Computed values

compound, symmetry, theory, remark, result
Ta7NbN6, "C2/m, No. 12", HSE06, -, unit cell volume (28 atoms) 326.3 Å³
Hf3Co2Zr2Si5, Pmm2, r2SCAN, -, volume of the unit cell 222.8 Å³; number of formula units Z 1
Rh3MnAs4, "Pm, No. 6", MS-PBEl, doubtful, conventional cell volume 121.6 Å³; number of formula units Z 1
Y2GeCl2, R-3m, r²SCAN+rVV10, -, "cell volume V (hexagonal axes, 15 atoms) 394.5 Å³"
Ge2SiC, "R3m, No. 160", GFN1-xTB (tight binding), -, "volume of the unit cell (hexagonal axes, Z = 3) 204.6 Å³; volume per atom 17.05 Å³"
Pt10In2AsP, Pmmm, PBEsol, -, unit cell volume (14 atoms) 222.0 Å³
NH4CuCl2, "I-4, No. 82", r²SCAN+D4, -, unit cell volume (Z = 2) 186.1 Å³; volume per atom 11.63 Å³
anatase-type stannic oxide, -, PBEsol, -, cell volume V (12 atoms) 165.4 Å³
MnRhIr6, Fmmm, PBEsol, -, unit-cell volume (Z = 4) 438.6 Å³
Ag2NiCuAl6, "Amm2, No. 38", PET-OMat-S (machine-learned potential), -, unit cell volume (Z = 2) 307.2 Å³
Zr8Ru2N5, "P4/mmm, No. 123", r2SCAN, -, unit cell volume (Z = 1) 213.5 Å³
ZrCo2Si2, "I4/mmm, No. 139", r2SCAN, -, unit-cell volume (10 atoms) 132.8 Å³
B8 beryllium selenide, -, r²SCAN+rVV10, -, unit cell volume 58.88 Å³; number of formula units Z 2
CaMg3Zn, "P2_1/m, No. 11", PBEsol, -, unit cell volume 240.2 Å³; number of atoms in the cell 10
ErZnAsO, P4/nmm, r2SCAN, -, volume of the unit cell (8 atoms) 134.2 Å³
NiIn2SnBi, "P3m1, No. 156", r2SCAN, -, unit cell volume (Z = 1) 123.9 Å³
Al2InGaTe2SeS, "Cm, No. 8", PET-OMat-S+D3(BJ) (machine-learned potential), -, cell volume V 452.5 Å³; number of formula units Z 2
Y6SnS4, "Cmcm, No. 63", r2SCAN, -, volume of the conventional unit cell (Z = 4) 1036 Å³
lead metasilicate, "Pm-3m, No. 221", AM05, -, unit cell volume 50.41 Å³; number of atoms in the cell 5
Ru2As3N, "Pm, No. 6", r2SCAN, -, unit-cell volume 89.06 Å³; number of atoms in the cell 6
Ag3Al4, "R-3m, No. 166", PET-MAD-S 1.6 (machine-learned potential), -, cell volume (hexagonal axes) 345.6 Å³; number of formula units Z 3
Ag2SeI4, "I4/m, No. 87", MACE-MPA-0 (machine-learned potential), -, cell volume 546.4 Å³; number of atoms in the cell 14; volume per atom 39.03 Å³
TlAg2IrBr8, "P2/m, No. 10", r²SCAN+rVV10, -, conventional cell volume 329.6 Å³; number of atoms in the cell 12; volume per atom 27.47 Å³
CaUSi, P4/nmm, r2SCAN, -, cell volume (Z = 2) 146.9 Å³